Simulation summary

LiSAF (LiSAF)
functional: DFT (PBE)
volume of the conventional unit cell: 238.3 Å³
number of formula units Z: 2

CsCu₃NiF₁₂ [R-3m]
functional: DFT (r2SCAN)
volume of the conventional unit cell (hexagonal axes): 1536 Å³
number of formula units Z: 6

In4Ga2P3As3 [Cm]
functional: DFT (LDA)
volume of the conventional unit cell (Z = 2): 584.6 Å³
volume per atom: 24.36 Å³

CaTaNO2 [P4mm]
functional: SevenNet-0+D3(BJ) (machine-learned potential)
remark: doubtful: it relaxed to a cell whose proportions differ from the given one's by over 8%
volume of the conventional unit cell: 65.09 Å³
number of formula units Z: 1
volume per atom: 13.02 Å³

CdZnO2 [P-4m2]
functional: DFT (r2SCAN)
volume of the conventional unit cell: 55.43 Å³
number of formula units Z: 1

Sr2ZnIrO6 [I4/m]
functional: DFT (r2SCAN)
volume of the conventional unit cell: 247.0 Å³
number of atoms in the cell: 20

TiBr₂I [Ama2]
functional: optPBE-vdW
volume of the conventional unit cell: 514.0 Å³
number of atoms in the cell: 16

LaPdIn [P-6m2]
functional: DFT (PBEsol)
volume of the conventional unit cell (3 atoms): 71.88 Å³
volume per atom: 23.96 Å³

2H-SiGe
functional: GFN1-xTB (tight binding)
volume of the conventional unit cell: 92.63 Å³
number of formula units Z: 2

Ca₆Al₂O [Fm-3m]
functional: SevenNet-l3i5 (machine-learned potential)
volume of the conventional unit cell: 941.0 Å³
number of atoms in the cell: 36

La₂SeH₄ [R-3m]
functional: DFT (r2SCAN)
volume of the conventional unit cell (hexagonal axes, Z = 3): 322.7 Å³

CdHgTe₂ [P3m1]
functional: PW91
volume of the conventional unit cell: 142.5 Å³
number of formula units Z: 1